First-principles data

Formula  Theory  Remark  Result
trigonal calcium iodide (0001)/cubic gallium antimonide (111)A  r2SCAN+rVV10  -  ideal work of separation 0.246 J m⁻²; shortest film–substrate distance 3.51 Å; dipole-induced potential shift at the interface -0.469 eV
Pa-3 PtAs2(100) on Fm-3m LiF(100), fit 2  r2SCAN+rVV10  -  ideal work of separation 0.284 J m⁻²; shortest film–substrate distance 2.95 Å; dipole-induced potential shift at the interface 0.283 eV
cubic V3Ge(100)/hexagonal lanthanum bromide (11-20)  r2SCAN+rVV10  this method failed a lab check: work of separation  ideal work of separation 0.87 J m⁻²
orthorhombic platinum silicide (101)/monoclinic magnesium tungstate (010)  r2SCAN+rVV10  this method failed a lab check: work of separation  ideal work of separation 0.67 J m⁻²